Simulation summary

formula & space group & system & functional & result \\
\hline
W3Fe5 & No. 123 & - & r2SCAN & unit-cell parameter a 2.991 Å; lattice parameter c 11.71 Å; density ρ 13.17 g/cm^3; average nearest-neighbor distance ⟨d_NN⟩ 2.548 Å; minimum distance from W to its nearest neighbors 2.588 Å; maximum first-shell bond length around tungsten 3.046 Å \\
MnGa4 & No. 229 & at 8 GPa & r2SCAN & V/N 16.0 Å3/atom \\
Hf3Sn2Se5Te5 & P1 & neutral Se interstitial, 30-atom cell & rVV10 & D(E) averaged from about 0.4 eV below to about 0.4 eV above E_F 0.326 states/eV per atom \\
LiLaNpO5 & No. 15 & - & r²SCAN+U & 5d orbital population per La atom (occupied states) 1.0; occupied La 5d band center relative to the valence band maximum -2.58 eV; 4f orbital population per La atom (occupied states) 0.2; occupied La 4f band center relative to the valence band maximum -1.70 eV; 6d orbital population per Np atom (occupied states) 1.6; occupied Np 6d band center relative to the valence band maximum -3.35 eV \\
Ga(IO3)3 & No. 173 & - & r2SCAN & highest infrared-active longitudinal optical mode frequency 843 cm⁻¹ \\
CoSn2O2F3 & No. 7 & - & r²SCAN+U+rVV10 & V/N 14.5 Å3/atom \\
VMoPt6 & No. 12 & - & r2SCAN & magnitude of the spin contribution to the vanadium magnetic moment in the presence of SOC 1.62 Bohr magnetons \\
AgAs2(110) surface & No. 14 & 11.9-Å-thick slab & PBEsol & workfunction 4.96 eV \\